DFT results

Calculations on rhombohedral AlGeTe [R-3m, No. 166] with Meep, on r2SCAN with the gap of HSE06 yield an efficiency of a flat lens's zone at 365 nm of 11.5 %.